DFT-r2SCAN gives MgPb3 [Immm] a magnetic moment of 0.00 μB/formula unit.
r2SCAN+rVV10 gives VFe2Se3 [P21/m] a total spin moment per formula unit of 0.00 μB.